At the DFT (r2SCAN) level, Ca4Mg3CoS8 (space group Fmm2) (remark: another spin order may be lower) shows a magnetic moment per formula unit of 3.00 μB.
According to HSE06+D3, Ga3(BN4O12)(NO2)4(NO3)12 (space group I-4) has a total magnetic moment of 0.00 μB per formula unit.
According to DFT (r2SCAN), Ba3Ge2B6O16 (space group #2) has a total magnetic moment per formula unit of 0.00 μB.
According to hybrid DFT (HSE06), Mg2CuZnO4 (space group Amm2) (remark: another spin order may be lower) has a total magnetic moment of 1.00 μB per formula unit.
At the DFT (PBEsol) level, Li2In3Ge3 (space group P-3m1) shows a total spin moment per formula unit of 0.00 μB.
According to vdW-DF3-opt2, chalcopyrite AgGaS2 (space group I-42d) has a magnetic moment of 0.00 μB/formula unit.
At the DFT (r2SCAN) level, YBeBO4 (space group #82) shows a total magnetic moment of 0.00 μB per formula unit.
According to r²SCAN+U, Mg4NbV3F16 (space group #71) has a total spin moment of 0.00 μB/formula unit.